Compound; Symmetry; Functional; Fröhlich coupling α of the electrons; Binding of the electrons' large polaron [meV]; Fröhlich coupling α of the holes; Binding of the holes' large polaron [meV]; Mass of the holes' large polaron [mₑ]
Nb6Mg3O11; P-3m1, #164; r²SCAN; 1.10; 84.6; 1.38; 106.4; 2.475